Co2PdSiO4 [Fmm2], +3% biaxial strain in the (001) plane, other dimensions held; r2SCAN; maximum spin magnetic moment on a single atom 2.563 Bohr magnetons; total energy per atom referenced to zero strain 18.78 meV atom⁻¹; average in-plane stress (tensile positive) 8.404 GPa
Ba2Al3BS8 [Pm]; r2SCAN; formation energy from the elements -1.57 eV per atom
Sr2CaNi3Si6 [C2/m]; TM; mean atomic volume 18.1 Å3/atom
RePt2 [P63/mmc]; r2SCAN; density 21.23 g/cc; energy above the convex hull of competing phases 78 meV atom⁻¹; cohesive energy 6.39 eV per atom; N(E_F) 0.88 per eV per atom
hexagonal gallium nitride, B(Ga)-Li(i) pair; HSE06 (remark: shallow levels aren't counted); most favorable charge state for all E_F from VBM to CBM 1 e
amorphous La57Ti33Al10 oxide; r2SCAN+rVV10 (remark: a learned potential made the glass); density 5.382 g/cc; Young's modulus (Y) 93.003 GPa; cation coordination number (mean) 6.265; average bond length 2.293 Å; formation energy -3.610 eV per atom
rhombohedral Pt3NiCaO8 [R-3m], neutral Ni(Pt) center, 26-atom supercell; PBEsol; total magnetization of the cell 4 Bohr magnetons; maximum spin magnetic moment on a single atom 1.577 Bohr magnetons
CdI2-type silicon disulfide, applied [0001]–[1-100] shear of +2.25%; LDA; total energy per atom referenced to zero strain 0.329 meV atom⁻¹; shear stress τ 0.238 GPa
TiAu2 [I4/mmm]; LDA; electronic DOS in a window of about ±0.2 eV centered on the Fermi energy 0.745 states/eV per atom; Fermi velocity averaged over the Fermi surface 1.785 10⁵ m/s; spin polarisation of the electronic states near the Fermi level 17.42 %; maximum spin magnetic moment on a single atom 0.209 Bohr magnetons
Ba3Pd4Zn7 [C2/m]; r2SCAN; spectral width of the indefinite-permittivity range 0.00 eV; avg. Im ε_inter for λ from 800 to 2500 nm 38
orthorhombic Ir2Si (010)/fcc copper (110) junction, fit 4; r2SCAN+rVV10; work of separation per unit area 3.61 J/m²; shortest nearest-neighbour distance across the interface 2.28 Å; contact potential difference Φ(Ir2Si) − Φ(Cu) 0.684 eV
trigonal InBaGeF [P3m1], (11-20) facet; r2SCAN; E_vac − E_VBM 3.71 eV
monoclinic Y4GeBiTe2 [P2/m]; r2SCAN+rVV10; bulk modulus B_0 65 GPa
UAmO4 [R-3m]; r2SCAN+U; magnetic moment per atom 1.17 μB per atom
HfTi2GeO8 [Immm], (001) surface, 9.8 Å film; r2SCAN; surface electron affinity (EA) 5.51 eV
tetragonal NbCs2I2Cl4 [I4/mmm]; r2SCAN+rVV10 shifted to the HSE06 gap; calculated absorption onset relative to the band gap 0.47 eV; energy at which direct absorption first reaches 10 per micrometre 1.68 eV; 589 nm absorption coefficient due to k-conserving transitions 0.00 per μm; photovoltaic efficiency limit of a 0.5 μm film from direct optical transitions 8.9 %
monoclinic zirconium molybdate [C2/m], Cl(O) center, 4i site at (0.39, 0, 0.63), under the growth conditions most favorable for the defect; r2SCAN+rVV10 with HSE06 band edges; defect formation energy at the valence band maximum (q = +1) -1.85 eV; defect formation energy at the valence band maximum (q = 0) 1.53 eV; defect formation energy at the valence band maximum (q = -1) 6.00 eV
CuBSeS [Cc]; r2SCAN; wavenumber ν̃ of the most intense IR line 505 1/cm; intensity of the strongest IR band 307 km/mol; IR intensity summed over all modes 1109 km/mol; highest longitudinal-optic (LO) polar mode frequency 649 1/cm
Mg5Rh6Sn [Cmmm]; r2SCAN; real part of the dielectric function at 633 nm -5.1; imaginary dielectric function ε_2(633 nm) 15
monoclinic SnHf3O8 [P2]; r2SCAN; Δa/a (%) per 1% ΔV/V 0.12; axial strain ε_b (%) at a volume strain of 1% 0.51; percentage lattice strain Δc/c at 1% volume dilatation 0.38
rhombohedral Al4CuNi2 [R3m], neutral Cu(Ni) center (next to 3 Al, 3 Cu and 6 Ni), 28-atom supercell; HSE06; electronic DOS in a window of about ±0.4 eV centered on the Fermi energy 0.306 states/eV per atom
monoclinic Bi5In4 [C2/m]; r2SCAN+rVV10; mean atomic volume 30.8 Å3/atom
trigonal ScBaP2O8 [P-3m1]; vdW-DF-cx; electronic DOS in a window of about ±0.4 eV centered on the Fermi energy 0.652 states/eV per atom
orthorhombic SnGe4 [Imma]; GFN1-xTB (tight binding); bulk modulus B_0 68 GPa
trigonal Zn5O4 [P3m1]; r2SCAN; magnetic moment per atom 0.00 μB per atom
Fe2GeS4 [P-42m]; r2SCAN; bulk modulus B_0 51 GPa
tetragonal CrFr2F5 [P4/mmm]; r2SCAN+U; mean atomic volume 22.9 Å3/atom
tetragonal Ni15Fe4Hf [P4/mmm]; r2SCAN; Fermi-level DOS including spin-orbit effects 0.55 per eV per atom; cohesive energy with SOC 4.82 eV per atom
tetragonal GaCu2Pd [P4/mmm]; LDA (remark: doubtful: differences from other cells or methods may come from unequal k-meshes, smearings or other settings); lowest zone-center optical phonon frequency (negative if imaginary) 138.7 1/cm
orthorhombic CuCe2RbS4 [Cmcm]; r2SCAN+rVV10 shifted to the HSE06 gap; n_a(589 nm) 2.38; n_b(589 nm) 2.32; index of refraction for c-polarized light (589 nm) 2.46
monoclinic Zn2GeSiN4 [P21], absolute temperature 300 K; r2SCAN; lattice contribution to the thermal conductivity parallel to a 44 W/(m·K); lattice contribution to the b-axis thermal conductivity 53 W/(m·K); κ_ph ∥ c 46 W/(m·K)
SrMgPt [P-62m]; r2SCAN; platinum 5d occupation number per atom 9.6; band center ε_5d − E_F of occupied Pt states -2.97 eV